DFT results

We ran r2SCAN+rVV10 with HSE06 band edges on ZrSiTe/1L MoS2 (remark: this method failed a lab check: a barrier's change between two contacts, against spectra) and found that its electron barrier is 0.786 eV and its hole barrier is 1.29 eV.
When KErO2 (R-3m) is calculated with DFT-r2SCAN, the mean phonon frequency (K) is 149 cm-1, the mean phonon frequency (Er) is 141 cm-1 and the mean phonon frequency (O) is 375 cm-1.
When BaPd8P4 (barium palladium phosphide) (I4/m, No. 87) is calculated with DFT-r2SCAN, the unscreened plasma energy of free electrons is 3.35 eV, the least unscreened plasma energy over polarisations is 3.28 eV, the lowest plasmon is 13.24 eV, the plasmonic quality −ε1/ε2 at 633 nm is 0.48, the sunlight absorbed by an opaque piece is 41 % and the daylight through a 10 nm film is 36 %.
When RbNaPu2Br8 (rubidium sodium plutonium bromide) (P2/m, No. 10) is calculated with r2SCAN+rVV10 shifted to the HSE06 gap, the refractive index at long wavelengths is 1.72, the electronic permittivity is 2.95, the refractive index at 589 nm is 1.74, the birefringence at long wavelengths is 0.076, the birefringence at 589 nm is 0.083 and the Abbe number is 39.
We ran r2SCAN+rVV10 on Y6CuBr10 (yttrium copper bromide) (P-1, No. 2) and found that its mean Bader charge (Y) is 1.76 e, its mean Bader charge (Cu) is -2.78 e and its mean Bader charge (Br) is -0.78 e.
When 1T-TaSe2 (P-3m1) is calculated with MS2 (remark: doubtful: it includes the strain energy of another functional's geometry), the energy of formation is -0.79 eV per atom.
We ran r2SCAN+U shifted to the HSE06 gap on MnZr(AsO4)2 (I-4m2, No. 119) and found that its refractive index at 589 nm (across c) is 1.90 and its refractive index at 589 nm (along c) is 2.02.
We ran DFT-r2SCAN on a (102)-oriented surface of Ca2AgFeO3Se (P4/nmm, No. 129) (outermost layer a half-occupied layer of O, subsurface Fe, a half-occupied layer of O and Ca, from the bulk band edges) and found that its surface electron affinity is 2.89 eV.
We ran r2SCAN+rVV10 on a-In34Zn7.5O58.5 (remark: a learned potential made the glass) and found that its density is 6.707 g/cm³, its Young's modulus is 105.234 GPa, its mean coordination of the cations is 5.382, its mean bond length is 2.139 Å and its formation energy is -1.731 eV/atom.
When LuSeO3F (P-1, No. 2) ((001) biaxial strain, ε = -0.5%) is calculated with DFT-r2SCAN, the longest distance from O to its first shell of neighbours is 1.733 Å and the strain normal to the (001) plane is -0.114 %.
When CsMo3Te3 (P63/m) is calculated with r2SCAN+rVV10, the field gradient Vzz (Cs) is 5.72 ×10²¹ V/m², the field gradient's asymmetry (Cs) is 0.00, the quadrupole coupling size (Cs) is 0.475 MHz, the highest NQR line (Cs) is 0.102 MHz and the field gradient Vzz (Mo) is -6.88 ×10²¹ V/m².
We ran DFT-r2SCAN on Cr3GeC (Cmcm, No. 63) and found that its largest atomic moment is 1.99 μB, its magnetisation is 0.00 T, its size of the spin polarisation at Fermi level is 0.00 % and its lead of parallel spins over the best other order is -115 meV per magnetic atom.
When MoO2 (molybdenum oxide) (Pnma, No. 62) is calculated with DFT-r2SCAN, the calculated band gap is 0.83 eV.
When Ba2CmF8 (C2/m) is calculated with DFT-r2SCAN, the nearest neighbours (Cm–F) is 2.15 Å and the nearest neighbours (Ba–F) is 2.62 Å.
We ran DFT-HSE06 on YGaCO (R-3m, No. 166) (lattice fixed to that of YAlCO) and found that its calculated smallest direct gap is 2.596 eV.
When monoclinic CaGa2O4 is calculated with DFT-r2SCAN, the strongest infrared line is 518 cm-1, the strongest infrared line's intensity is 471 km/mol, the total infrared intensity is 3973 km/mol and the highest polar longitudinal frequency is 786 cm-1.